r2SCAN meta-GGA run on Au₂Lu (I4/mmm) finished: electrical resistivity at 300 K = 8.3 μΩ cm